Calculated properties

We ran SCAN+rVV10 on K2Ca2SbBi (P4mm) and found that its unit cell volume is 234.9 Å³ and its number of formula units Z is 1.

When LiRu3Si2 (P4/mmm) is calculated with PBEsol, the unit cell volume is 73.33 Å³ and the number of formula units Z is 1.

We ran PET-OMat-S (machine-learned potential) on AlIn2NSb2 (P3m1) and found that its unit cell volume is 160.4 Å³ and its number of formula units Z is 1.

We ran optPBE-vdW on Pd3Nb3Ti3ZrHf2 (Cmm2) and found that its unit cell volume is 431.7 Å³ and its number of atoms in the cell is 24.

We ran EAM (force field) on Al5Cu (P2/m) and found that its unit cell volume is 95.19 Å³ and its number of formula units Z is 1.

We ran r2SCAN+D3(BJ) on Pt3SnSe8 (C2/m) and found that its unit cell volume (Z = 2) is 540.5 Å³ and its volume per atom is 22.52 Å³.

We ran r2SCAN+rVV10 on Ba2N3 (P-1) and found that its unit cell volume is 228.2 Å³ and its number of formula units Z is 2.

We ran r2SCAN+U on BiNiO3 (Pnma) and found that its unit cell volume (Z = 16) is 983.2 Å³ and its volume per atom is 12.29 Å³.

We ran r2SCAN on TiInNaF6 (P312) and found that its unit cell volume is 154.2 Å³, its number of atoms in the cell is 9 and its volume per atom is 17.13 Å³.

We ran r2SCAN+rVV10 on RbHS3 (P21) and found that its unit cell volume (10 atoms) is 241.5 Å³.

When Pt3MnBa2Sb4 (P-4m2) is calculated with r2SCAN+rVV10, the unit cell volume (Z = 1) is 242.9 Å³.

We ran r2SCAN+D3(BJ)-ATM on TaW6 (R-3m) and found that its unit cell volume (hexagonal axes) is 337.1 Å³ and its number of formula units Z is 3.

We ran HSE06 on Ag3PTe4 (Pmn2_1) and found that its unit cell volume (16 atoms) is 491.0 Å³.

When AlAg2 (I4/mmm) is calculated with PBEsol, the unit cell volume (Z = 2) is 95.98 Å³.

When In2BaCs2Br6 (C2/m) is calculated with r2SCAN+rVV10, the unit cell volume (22 atoms) is 958.1 Å³.

We ran PBE on SnSi2Se6 (C2) and found that its unit cell volume is 519.9 Å³, its number of atoms in the cell is 18 and its volume per atom is 28.88 Å³.